Computed values

[r²SCAN+rVV10] CdTe(110) deposited on MoO3(100): work of separation = 0.179 J/m^2, shortest nearest-neighbour distance across the interface = 3.17 Å, interfacial dipole = -1.13 eV
[r²SCAN+rVV10] PrN(100) deposited on BaSnO3(100): work of separation = 1.57 J/m^2, shortest nearest-neighbour distance across the interface = 2.41 Å, interfacial dipole = -1.18 eV
[r²SCAN+rVV10] MgSe(100) deposited on CaMg2As2(0001): work of separation = 0.67 J/m^2, shortest nearest-neighbour distance across the interface = 2.67 Å, interfacial dipole = 0.36 eV
[r²SCAN+rVV10] Au(111) deposited on MgH2(101) (remark: this method failed a lab check: work of separation): work of separation = 1.17 J/m^2
[r²SCAN+rVV10] Co(0001)/corundum-structured Ga2O3(01−12) (remark: this method failed a lab check: a work of adhesion's change between two substrates): work of separation = 1.83 J/m^2, work of adhesion (lesser of the work of separation and twice the metal surface energy) = 1.83 J/m^2, Young–Dupré contact angle = 106 °
[r²SCAN+rVV10] Bi(0001)/V2C(111): work of separation = 1.81 J/m^2, Young–Dupré contact angle = 0 °, film–substrate separation = 1.35 Å
[r²SCAN+rVV10] IrO2(110) deposited on InBi(001): work of separation = 1.67 J/m^2, shortest nearest-neighbour distance across the interface = 2.11 Å, contact potential difference = 1.57 eV
[r²SCAN+rVV10] Cmcm SrSn(111) on I4/mmm Bi2O2Se(101) (remark: this method failed a lab check: work of separation): work of separation = 1.03 J/m^2
[r²SCAN+rVV10] AgYTe2(101) deposited on CaZn2As2(0001): work of separation = 0.525 J/m^2, shortest nearest-neighbour distance across the interface = 2.64 Å, interfacial dipole = 0.433 eV
[r²SCAN+rVV10] ZnWO4(010) deposited on SnO2(100): work of separation = 0.609 J/m^2, shortest nearest-neighbour distance across the interface = 1.97 Å, interfacial dipole = -0.976 eV
[r²SCAN+rVV10] Pnma HfSi(110) on Pnma Ca2Sn(001) (remark: this method failed a lab check: work of separation): work of separation = 1.71 J/m^2
[r²SCAN+rVV10] Rh(111)/Ta3N5(011) (remark: this method failed its lab check): work of separation = 2.10 J/m^2, work of adhesion (lesser of the work of separation and twice the metal surface energy) = 2.10 J/m^2, Young–Dupré contact angle = 102 °
[r²SCAN+rVV10] NaBr(100) deposited on Pb2ZrTiO6(110) [perovskite (100)]: work of separation = 0.961 J/m^2, shortest nearest-neighbour distance across the interface = 2.59 Å, interfacial dipole = 1.16 eV
[r²SCAN+rVV10] Ag3AsSe3(11-20) deposited on MgF2(110): work of separation = 0.345 J/m^2, shortest nearest-neighbour distance across the interface = 2.43 Å, interfacial dipole = 0.0666 eV
[r²SCAN+rVV10] Ag(110) deposited on OsAl2(110), coincidence cell 3 (remark: this method failed a lab check: work of separation): work of separation = 2.33 J/m^2
[r²SCAN+rVV10] MoO3(100) deposited on ZnSe(110): work of separation = 0.28 J/m^2, shortest nearest-neighbour distance across the interface = 2.15 Å, interfacial dipole = 0.40 eV
[r²SCAN+rVV10] TaP(103) deposited on Ti2AlC(0001): work of separation = 4.34 J/m^2, shortest nearest-neighbour distance across the interface = 2.32 Å, contact potential difference = 0.16 eV
[r²SCAN+rVV10] K3P(10-10) deposited on Ca2SiO4(010): work of separation = 1.01 J/m^2, shortest nearest-neighbour distance across the interface = 2.53 Å, interfacial dipole = -0.19 eV
[r²SCAN+rVV10] TiAl(110) deposited on SrNbO3(010): work of separation = 2.83 J/m^2, shortest nearest-neighbour distance across the interface = 1.91 Å, contact potential difference = 2.24 eV
[r²SCAN+rVV10] Ag2GeS3(100) deposited on PtS2(0001): work of separation = 0.296 J/m^2, shortest nearest-neighbour distance across the interface = 3.00 Å, interfacial dipole = 0.357 eV
[r²SCAN+rVV10] Si(110) deposited on Lu2WO6(001): work of separation = 2.03 J/m^2, shortest nearest-neighbour distance across the interface = 1.67 Å, interfacial dipole = 1.44 eV
[r²SCAN+rVV10] P21/m Nb2Se3(10-1) on P-4m2 Ga2AsP(100) [zincblende (110)] (remark: this method failed a lab check: work of separation): work of separation = 0.304 J/m^2
[r²SCAN+rVV10] I4/mcm Ba3SiO5(001) on P42/nmc ZrO2(001): work of separation = 1.46 J/m^2, shortest nearest-neighbour distance across the interface = 1.90 Å, interfacial dipole = -3.65 eV
[r²SCAN+rVV10] NdHg(110) deposited on HfSiO4(101) (remark: this method failed a lab check: work of separation): work of separation = 2.14 J/m^2